Crystal  Space group  Case  Method  Remark  Result
Sc6PtCaI12  No. 148  -  r2SCAN+rVV10  -  mean atomic volume 33.5 A^3/atom
Sc2Sr3O6  No. 139  -  PET-MAD-S 1.6+D3(BJ) (machine-learned potential)  -  Hill-averaged shear modulus G_H 55.74 GPa; Young's modulus (Voigt–Reuss–Hill average) 143.1 GPa; c11 172.5 GPa; c12 101.9 GPa; c13 65.51 GPa; c33 182.9 GPa
SrLa3Fe4O12  Pm  -  r2SCAN+U  -  La 5d PDOS per atom integrated over occupied states 1.1; centre of gravity of the occupied La 5d states with respect to the Fermi energy -3.33 eV; La 4f PDOS per atom integrated over occupied states 0.2; centre of gravity of the occupied La 4f states with respect to the Fermi energy -2.44 eV; Fe 3d PDOS per atom integrated over occupied states 5.6; centre of gravity of the occupied Fe 3d states with respect to the Fermi energy -5.96 eV
ScAs(100)/MoSe2(0001) interface  -  -  r2SCAN+rVV10 with HSE06 band edges  this method failed a lab check: a barrier's change between two metals on one substrate  φ_Bn 0.38 eV; φ_Bp 1.02 eV
chalcopyrite ZnSnN2  I-42d  neutral N vacancy, N-rich  DFT-r2SCAN  -  formation energy without structural relaxation 1.06 eV
Sn2PdIrLa  No. 129  119Sn Mössbauer spectrum  DFT-r2SCAN  -  average Mössbauer isomer shift (IS) referenced to CaSnO3 or SnO2 1.62 mm/s
Sb5Se  No. 44  -  r2SCAN+rVV10  -  ρλ product along the least favorable axis 67.3 ×10⁻¹⁶ Ω m²
Cd2Hg3S2Te3  R3m  -  DFT-r2SCAN  -  lowest ω_opt(Γ) (< 0 if imaginary) 15.13 1/cm
cubic C(100) deposited on Ba2TiO4(10-1)  -  -  r2SCAN+rVV10  -  minimum interfacial distance 1.24 angstrom
interface between Cu3Au(111) and HfN(110) (rock salt type)  -  -  r2SCAN+rVV10  -  interfacial work of separation 3.16 J/m^2; work of adhesion (limited to the metal's work of cohesion) 3.16 J/m^2; Young contact angle θ_Y 20 °; separation between the metal and substrate slabs 2.10 angstrom
Ti3Si  P42/n  wavelength: 633, thickness: 10  DFT-PBEsol  -  minimum plasma frequency over polarization directions 1.20 eV; E_p,mid/E_p,max of the three principal plasma energies 0.63; R(633 nm) 53 %; −ε_1/ε_2 at 633 nm 0.00; lightness L* 77; redness (a*) 1
AsFCl2  No. 8  pressurized to 1.5 GPa  rVV10  -  lowest ω_opt(Γ) (< 0 if imaginary) 82.89 1/cm
CdCu7  No. 225  -  DFT-PBEsol  -  mean atomic volume 12.4 A^3/atom
InPt4Y2Si3  No. 115  -  DFT-r2SCAN  -  In 5p PDOS per atom integrated over occupied states 2.2; centre of gravity of the occupied In 5p states with respect to the Fermi energy -4.11 eV; Si 3p PDOS per atom integrated over occupied states 2.9; centre of gravity of the occupied Si 3p states with respect to the Fermi energy -4.22 eV
YCmCl6  No. 5  -  r2SCAN+rVV10  -  m_h* (11° from c*) 1.3 m0; hole effective mass along the b axis 4.3 m0; m_h at 11° to [100] 5.1 m0
bilayer with PdS2 on top of ZrSeS  -  -  r2SCAN+rVV10  -  binding energy E_b 14.61 meV/Å²; separation between the two sheets 3.16 angstrom; dipole-induced potential step at the interface -0.124 eV
ordered Hf0.5Ti0.5Pd2Zn  No. 123  -  DFT-r2SCAN  -  Fermi-level DOS including spin-orbit effects 0.59 per eV per atom
Ca2PtGe3  Cm  -  DFT-r2SCAN  -  avg. Im ε_inter for λ from 800 to 2500 nm 28
HfY2O5  No. 63  evaluated at temperature T = 600 K  DFT-r2SCAN  -  lattice thermal conductivity along the a axis within a single 100 nm grain 4.2 W/mK; lattice thermal conductivity along the b axis within a single 100 nm grain 2.7 W/mK; κ_L ∥ c (within one 100 nm grain) 3.9 W/mK
CuPrO3  No. 167  -  DFT-PBEsol  -  computed VBM–CBM gap 0.00 eV
SnMgCa3Te5  No. 156  -  G0W0 with spin-orbit coupling  -  computed VBM–CBM gap 1.48 eV
Ta3AgO8  No. 72  -  DFT-r2SCAN  -  K_0 219 GPa
CuPd2Ni  No. 123  -  DFT-r2SCAN  -  magnetic moment at the Ni site 0.94 μ_B; magnetic moment at the Pd site 0.23 μ_B
ordered CdSe0.75S0.25  No. 31  missing selenium atom, Wyckoff site 2a, (x, y, z) = (0, 0.16, 0.62), atomic chemical potentials minimizing the defect formation energy  r2SCAN+rVV10 with HSE06 band edges  further charges may be stable  formation energy at the VBM for charge state +2 -0.51 eV; formation energy at the VBM for charge state +1 0.92 eV; formation energy at the VBM for charge state 0 1.39 eV